First-principles data

AcGaN [P4/nmm, no. 129] by r²SCAN+rVV10 → unit-cell volume 119.3 Å³, number of atoms in the cell 6, volume per atom 19.89 Å³
Bi$_{2}$Te$_{2}$ICl [P3m1, no. 156] by PET-MAD-S 1.6+D3(BJ) (machine-learned potential) → unit-cell volume 423.8 Å³, number of atoms in the cell 12